DFT results

- orthorhombic LiMg$_2$TaN$_3$F (Amm2, #38): r2SCAN maximum electromechanical coupling coefficient k_t² 31.4 %, d$_{33}$,max 42.7 pC/N, maximum longitudinal piezoelectric constant e$_{33}$ 4.83 C m⁻², max. clamped-film piezoelectric constant e31,f 5.53 C m⁻², g$_{33}$,max 87.6 mV m/N, maximum piezoelectric energy-harvesting FOM (e$_{31}$,f)²/(ε_0ε_r) 62.7 GPa
- BiAl(BO3)2 (R-3, no. 148): a symmetry test for piezoelectricity maximum electromechanical coupling coefficient k_t² 0.0 %, d$_{33}$,max 0.0 pC/N, magnitude of the longitudinal piezoelectric coefficient d$_{33}$ along c 0.0 pC/N, maximum longitudinal piezoelectric constant e$_{33}$ 0.00 C m⁻², max. clamped-film piezoelectric constant e31,f 0.00 C m⁻², g$_{33}$,max 0.0 mV m/N
- trigonal Al$_7$BN$_8$ (P3m1, #156): r2SCAN maximum electromechanical coupling coefficient k_t² 6.6 %, d$_{33}$,max 4.8 pC/N, maximum longitudinal piezoelectric constant e$_{33}$ 1.54 C m⁻², max. clamped-film piezoelectric constant e31,f 0.95 C m⁻², g$_{33}$,max 52.5 mV m/N, maximum piezoelectric energy-harvesting FOM (e$_{31}$,f)²/(ε_0ε_r) 10.3 GPa